Simulation summary

Zr2VSi2 (space group No. 127) by SCAN+rVV10 => R(589 nm) 50.08 %, real refractive index (589 nm) 3.195, extinction coefficient at 589 nm 2.829, real refractive index (193 nm) 2.321, extinction coefficient at 193 nm 2.378
As2SSe2 (space group No. 12), pressurized to 1 GPa by r2SCAN+D3(BJ) => R(589 nm) 48.15 %, real refractive index (589 nm) 4.795, extinction coefficient at 589 nm 1.846, real refractive index (193 nm) 1.238, extinction coefficient at 193 nm 2.058 [experiment: As2SSe2 (amorphous) at ambient pressure: refractive index = 2.7 (at 1550 nm)]
MnAu5 (space group No. 59), opposite spins on successive (010) layers by PBEsol => R(589 nm) 70.95 %, real refractive index (589 nm) 1.830, extinction coefficient at 589 nm 4.145, real refractive index (193 nm) 1.519, extinction coefficient at 193 nm 1.469